First-principles data

Formula  Symmetry  Method  Remark  Result
monoclinic La8Rh2C  No. 12  r2SCAN  -  average partial charge on lanthanum by Bader partitioning 0.72 e; average partial charge on rhodium by Bader partitioning -1.88 e; average partial charge on carbon by Bader partitioning -2.00 e
amorphous Te76Sb14Sn10  -  r2SCAN+rVV10  a learned potential made the glass; this method failed its lab check; its conductivities tend to be low  κAF(600 K) 0.160 W/mK